First-principles data

According to r2SCAN with HSE06 band edges, chalcopyrite CuAlSe2 (I-42d) has a p-type doping limit above the VBM of -0.29 eV and an n-type doping limit (E_CBM − E_F) of 1.15 eV.